First-principles data

- Na3Ho2ErS6 (C2/m): r2SCAN shifted to the HSE06 gap (remark: 4f levels left out) photon energy hν at the 1 per micron onset of direct absorption 4.09 eV, computed onset energy in excess of the band gap E_g 0.86 eV, photon energy hν at the 10 per micron onset of direct absorption 4.15 eV, optical absorption coefficient for vertical transitions at a wavelength of 589 nm 0.00 per μm, theoretical maximum power conversion efficiency of a 0.5 μm thick solar cell from direct absorption 0.0 %
- triclinic Sr6MnIn(BO3)6 (P-1): r2SCAN+U shifted to the HSE06 gap photon energy hν at the 1 per micron onset of direct absorption 3.97 eV, computed onset energy in excess of the band gap E_g 0.95 eV, photon energy hν at the 10 per micron onset of direct absorption 4.14 eV, optical absorption coefficient for vertical transitions at a wavelength of 589 nm 0.00 per μm, theoretical maximum power conversion efficiency of a 0.5 μm thick solar cell from direct absorption 0.1 %
- scheelite-type praseodymium(III) arsenate: r2SCAN shifted to the HSE06 gap (remark: 4f levels left out) photon energy hν at the 1 per micron onset of direct absorption 6.27 eV, computed onset energy in excess of the band gap E_g 0.04 eV, photon energy hν at the 10 per micron onset of direct absorption 6.65 eV, optical absorption coefficient for vertical transitions at a wavelength of 589 nm 0.00 per μm, theoretical maximum power conversion efficiency of a 0.5 μm thick solar cell from direct absorption 0.0 %
- hexagonal C9H9BN6O3 (P6_3/m): r2SCAN+rVV10 shifted to the HSE06 gap photon energy hν at the 1 per micron onset of direct absorption 4.61 eV, computed onset energy in excess of the band gap E_g 0.12 eV, photon energy hν at the 10 per micron onset of direct absorption 4.68 eV, optical absorption coefficient for vertical transitions at a wavelength of 589 nm 0.00 per μm, theoretical maximum power conversion efficiency of a 0.5 μm thick solar cell from direct absorption 0.0 %
- monoclinic Ca5PdO6 (C2/m): r2SCAN shifted to the HSE06 gap photon energy hν at the 1 per micron onset of direct absorption 3.08 eV, computed onset energy in excess of the band gap E_g 0.02 eV, photon energy hν at the 10 per micron onset of direct absorption 3.10 eV, optical absorption coefficient for vertical transitions at a wavelength of 589 nm 0.00 per μm, theoretical maximum power conversion efficiency of a 0.5 μm thick solar cell from direct absorption 1.6 %
- triclinic K2PbVCl6 (P-1): r2SCAN+U+rVV10 shifted to the HSE06 gap photon energy hν at the 1 per micron onset of direct absorption 3.68 eV, computed onset energy in excess of the band gap E_g 0.11 eV, photon energy hν at the 10 per micron onset of direct absorption 5.42 eV, optical absorption coefficient for vertical transitions at a wavelength of 589 nm 0.00 per μm, theoretical maximum power conversion efficiency of a 0.5 μm thick solar cell from direct absorption 0.6 %
- monoclinic NaLa2RuO6 (P2_1/c): r2SCAN shifted to the HSE06 gap photon energy hν at the 1 per micron onset of direct absorption 2.86 eV, computed onset energy in excess of the band gap E_g 0.13 eV, photon energy hν at the 10 per micron onset of direct absorption 3.04 eV, optical absorption coefficient for vertical transitions at a wavelength of 589 nm 0.00 per μm, theoretical maximum power conversion efficiency of a 0.5 μm thick solar cell from direct absorption 5.3 %
- orthorhombic LiHgCl3 (Cmc2_1): r2SCAN+rVV10 shifted to the HSE06 gap photon energy hν at the 1 per micron onset of direct absorption 3.53 eV, computed onset energy in excess of the band gap E_g 0.30 eV, photon energy hν at the 10 per micron onset of direct absorption 4.35 eV, optical absorption coefficient for vertical transitions at a wavelength of 589 nm 0.00 per μm, theoretical maximum power conversion efficiency of a 0.5 μm thick solar cell from direct absorption 1.2 %
- ZnNiGe2O6 (C2/c): r2SCAN+U shifted to the HSE06 gap photon energy hν at the 1 per micron onset of direct absorption 4.39 eV, computed onset energy in excess of the band gap E_g 0.70 eV, photon energy hν at the 10 per micron onset of direct absorption 5.25 eV, optical absorption coefficient for vertical transitions at a wavelength of 589 nm 0.00 per μm, theoretical maximum power conversion efficiency of a 0.5 μm thick solar cell from direct absorption 0.0 %
- K3Mo2Cl9 (P63/m): r2SCAN+U+rVV10 shifted to the HSE06 gap photon energy hν at the 1 per micron onset of direct absorption 3.89 eV, computed onset energy in excess of the band gap E_g 0.29 eV, photon energy hν at the 10 per micron onset of direct absorption 4.31 eV, optical absorption coefficient for vertical transitions at a wavelength of 589 nm 0.00 per μm, theoretical maximum power conversion efficiency of a 0.5 μm thick solar cell from direct absorption 0.2 %
- orthorhombic TlCaHfF7 (Cmcm): r2SCAN shifted to the HSE06 gap photon energy hν at the 1 per micron onset of direct absorption 6.85 eV, computed onset energy in excess of the band gap E_g 0.15 eV, photon energy hν at the 10 per micron onset of direct absorption 6.97 eV, optical absorption coefficient for vertical transitions at a wavelength of 589 nm 0.00 per μm, theoretical maximum power conversion efficiency of a 0.5 μm thick solar cell from direct absorption 0.0 %
- trigonal Ce2PoO6 (P-3m1): r2SCAN shifted to the HSE06 gap photon energy hν at the 1 per micron onset of direct absorption 2.94 eV, computed onset energy in excess of the band gap E_g 0.02 eV, photon energy hν at the 10 per micron onset of direct absorption 3.14 eV, optical absorption coefficient for vertical transitions at a wavelength of 589 nm 0.00 per μm, theoretical maximum power conversion efficiency of a 0.5 μm thick solar cell from direct absorption 5.3 %
- monoclinic UO(P2O7) (C2/m): r2SCAN+rVV10 shifted to the HSE06 gap photon energy hν at the 1 per micron onset of direct absorption 3.08 eV, computed onset energy in excess of the band gap E_g 0.04 eV, photon energy hν at the 10 per micron onset of direct absorption 3.36 eV, optical absorption coefficient for vertical transitions at a wavelength of 589 nm 0.00 per μm, theoretical maximum power conversion efficiency of a 0.5 μm thick solar cell from direct absorption 2.8 %
- monoclinic MnGa2I2Cl6 (C2/m): r2SCAN+U+rVV10 shifted to the HSE06 gap photon energy hν at the 1 per micron onset of direct absorption 4.04 eV, computed onset energy in excess of the band gap E_g 0.20 eV, photon energy hν at the 10 per micron onset of direct absorption 4.90 eV, optical absorption coefficient for vertical transitions at a wavelength of 589 nm 0.00 per μm, theoretical maximum power conversion efficiency of a 0.5 μm thick solar cell from direct absorption 0.0 %
- monoclinic C6H24Br2N4O2 (P2_1/c): r2SCAN+rVV10 shifted to the HSE06 gap photon energy hν at the 1 per micron onset of direct absorption 6.30 eV, computed onset energy in excess of the band gap E_g 0.27 eV, photon energy hν at the 10 per micron onset of direct absorption 6.82 eV, optical absorption coefficient for vertical transitions at a wavelength of 589 nm 0.00 per μm, theoretical maximum power conversion efficiency of a 0.5 μm thick solar cell from direct absorption 0.0 %
- monoclinic KZnInCl4 (P2_1/m): r2SCAN+rVV10 shifted to the HSE06 gap photon energy hν at the 1 per micron onset of direct absorption 4.72 eV, computed onset energy in excess of the band gap E_g 0.30 eV, photon energy hν at the 10 per micron onset of direct absorption 4.79 eV, optical absorption coefficient for vertical transitions at a wavelength of 589 nm 0.00 per μm, theoretical maximum power conversion efficiency of a 0.5 μm thick solar cell from direct absorption 0.0 %
- monoclinic Na3In2RhO6 (C2/m): r2SCAN shifted to the HSE06 gap photon energy hν at the 1 per micron onset of direct absorption 3.81 eV, computed onset energy in excess of the band gap E_g 0.60 eV, photon energy hν at the 10 per micron onset of direct absorption 4.00 eV, optical absorption coefficient for vertical transitions at a wavelength of 589 nm 0.00 per μm, theoretical maximum power conversion efficiency of a 0.5 μm thick solar cell from direct absorption 0.4 %
- monoclinic LiBiBr4 (C2/m): r2SCAN+rVV10 shifted to the HSE06 gap photon energy hν at the 1 per micron onset of direct absorption 3.28 eV, computed onset energy in excess of the band gap E_g 0.26 eV, photon energy hν at the 10 per micron onset of direct absorption 3.77 eV, optical absorption coefficient for vertical transitions at a wavelength of 589 nm 0.00 per μm, theoretical maximum power conversion efficiency of a 0.5 μm thick solar cell from direct absorption 2.3 %
- monoclinic C14H20N2O3 (C2): r2SCAN+rVV10 shifted to the HSE06 gap photon energy hν at the 1 per micron onset of direct absorption 4.90 eV, computed onset energy in excess of the band gap E_g 0.04 eV, photon energy hν at the 10 per micron onset of direct absorption 4.97 eV, optical absorption coefficient for vertical transitions at a wavelength of 589 nm 0.00 per μm, theoretical maximum power conversion efficiency of a 0.5 μm thick solar cell from direct absorption 0.0 %
- Pb5ZnGa6S15 (Ama2): r2SCAN shifted to the HSE06 gap photon energy hν at the 1 per micron onset of direct absorption 3.19 eV, computed onset energy in excess of the band gap E_g 0.09 eV, photon energy hν at the 10 per micron onset of direct absorption 3.41 eV, optical absorption coefficient for vertical transitions at a wavelength of 589 nm 0.00 per μm, theoretical maximum power conversion efficiency of a 0.5 μm thick solar cell from direct absorption 2.8 %
- trigonal LaScNpO6 (P-31c): r2SCAN shifted to the HSE06 gap photon energy hν at the 1 per micron onset of direct absorption 3.96 eV, computed onset energy in excess of the band gap E_g 0.10 eV, photon energy hν at the 10 per micron onset of direct absorption 4.91 eV, optical absorption coefficient for vertical transitions at a wavelength of 589 nm 0.00 per μm, theoretical maximum power conversion efficiency of a 0.5 μm thick solar cell from direct absorption 0.0 %
- orthorhombic Tl2PO3 (Pbca): r2SCAN shifted to the HSE06 gap photon energy hν at the 1 per micron onset of direct absorption 3.63 eV, computed onset energy in excess of the band gap E_g 0.18 eV, photon energy hν at the 10 per micron onset of direct absorption 4.04 eV, optical absorption coefficient for vertical transitions at a wavelength of 589 nm 0.00 per μm, theoretical maximum power conversion efficiency of a 0.5 μm thick solar cell from direct absorption 0.7 %
- rhombohedral Lu3AlO6 (R-3): r2SCAN shifted to the HSE06 gap photon energy hν at the 1 per micron onset of direct absorption 6.35 eV, computed onset energy in excess of the band gap E_g 0.21 eV, photon energy hν at the 10 per micron onset of direct absorption 6.97 eV, optical absorption coefficient for vertical transitions at a wavelength of 589 nm 0.00 per μm, theoretical maximum power conversion efficiency of a 0.5 μm thick solar cell from direct absorption 0.0 %
- tetragonal Cs2AgNbO4 (I-4): r2SCAN shifted to the HSE06 gap photon energy hν at the 1 per micron onset of direct absorption 4.79 eV, computed onset energy in excess of the band gap E_g 0.79 eV, photon energy hν at the 10 per micron onset of direct absorption 5.81 eV, optical absorption coefficient for vertical transitions at a wavelength of 589 nm 0.00 per μm, theoretical maximum power conversion efficiency of a 0.5 μm thick solar cell from direct absorption 0.0 %
- SrFeF4 (I4/mcm): r2SCAN+U shifted to the HSE06 gap photon energy hν at the 1 per micron onset of direct absorption 5.32 eV, computed onset energy in excess of the band gap E_g 0.94 eV, photon energy hν at the 10 per micron onset of direct absorption 6.61 eV, optical absorption coefficient for vertical transitions at a wavelength of 589 nm 0.00 per μm, theoretical maximum power conversion efficiency of a 0.5 μm thick solar cell from direct absorption 0.0 %
- orthorhombic KYCdSe3 (Cmcm): r2SCAN+rVV10 shifted to the HSE06 gap photon energy hν at the 1 per micron onset of direct absorption 3.07 eV, computed onset energy in excess of the band gap E_g 0.07 eV, photon energy hν at the 10 per micron onset of direct absorption 3.49 eV, optical absorption coefficient for vertical transitions at a wavelength of 589 nm 0.00 per μm, theoretical maximum power conversion efficiency of a 0.5 μm thick solar cell from direct absorption 3.8 %
- beta-uranyl sulphate (P2_1/c): r2SCAN shifted to the HSE06 gap photon energy hν at the 1 per micron onset of direct absorption 4.21 eV, computed onset energy in excess of the band gap E_g 0.04 eV, photon energy hν at the 10 per micron onset of direct absorption 4.35 eV, optical absorption coefficient for vertical transitions at a wavelength of 589 nm 0.00 per μm, theoretical maximum power conversion efficiency of a 0.5 μm thick solar cell from direct absorption 0.0 %
- triclinic C28H24Cu2N6O12 (P-1): r2SCAN+rVV10 shifted to the HSE06 gap photon energy hν at the 1 per micron onset of direct absorption 3.53 eV, computed onset energy in excess of the band gap E_g 0.15 eV, photon energy hν at the 10 per micron onset of direct absorption 4.74 eV, optical absorption coefficient for vertical transitions at a wavelength of 589 nm 0.00 per μm, theoretical maximum power conversion efficiency of a 0.5 μm thick solar cell from direct absorption 0.7 %
- monoclinic Mn2ZrF8·6H2O (C2/c): r2SCAN+U+rVV10 shifted to the HSE06 gap photon energy hν at the 1 per micron onset of direct absorption 5.54 eV, computed onset energy in excess of the band gap E_g 0.02 eV, photon energy hν at the 10 per micron onset of direct absorption 8.73 eV, optical absorption coefficient for vertical transitions at a wavelength of 589 nm 0.00 per μm, theoretical maximum power conversion efficiency of a 0.5 μm thick solar cell from direct absorption 0.0 %
- tetragonal CuAlGeS4 (I-4): r2SCAN shifted to the HSE06 gap photon energy hν at the 1 per micron onset of direct absorption 3.07 eV, computed onset energy in excess of the band gap E_g 0.13 eV, photon energy hν at the 10 per micron onset of direct absorption 3.22 eV, optical absorption coefficient for vertical transitions at a wavelength of 589 nm 0.00 per μm, theoretical maximum power conversion efficiency of a 0.5 μm thick solar cell from direct absorption 3.7 %
- Cs4AuBrF2 (I4/mmm): r2SCAN+rVV10 shifted to the HSE06 gap photon energy hν at the 1 per micron onset of direct absorption 3.56 eV, computed onset energy in excess of the band gap E_g 0.02 eV, photon energy hν at the 10 per micron onset of direct absorption 3.87 eV, optical absorption coefficient for vertical transitions at a wavelength of 589 nm 0.00 per μm, theoretical maximum power conversion efficiency of a 0.5 μm thick solar cell from direct absorption 1.0 %
- trigonal CaSnF6 (P312): r2SCAN shifted to the HSE06 gap photon energy hν at the 1 per micron onset of direct absorption 8.24 eV, computed onset energy in excess of the band gap E_g 0.21 eV, photon energy hν at the 10 per micron onset of direct absorption 8.59 eV, optical absorption coefficient for vertical transitions at a wavelength of 589 nm 0.00 per μm, theoretical maximum power conversion efficiency of a 0.5 μm thick solar cell from direct absorption 0.0 %